K2O2 (potassium oxide) (Cmce, No. 64) / RPBE / volume of the conventional unit cell (16 atoms) 340.2 Å³
NaCaAs (sodium calcium arsenide) (F-43m, No. 216) / PET-OMat-S (machine-learned potential) / volume of the unit cell (Z = 4) 337.5 Å³ / volume per atom 28.12 Å³
Sm3Y2Pt2Pb intermetallic (I-42m, No. 121) / r2SCAN / cell volume V (Z = 4) 860.2 Å³ / volume per atom 26.88 Å³
Zn2AuGaTe4 (zinc gold gallium telluride) (I-42m, No. 121) / r2SCAN / unit cell volume (16 atoms) 468.2 Å³